Formula & Space group & Functional & Shear modulus [GPa] & Young's modulus [GPa] & Poisson ratio & Density [g/cm³] & Hydrostatic bulk modulus [GPa] & Universal anisotropy index \\
\hline
Mo2RuAl & Immm & DFT (r2SCAN) & 130 & 332 & 0.27 & 9.14 & 245 & 0.19 \\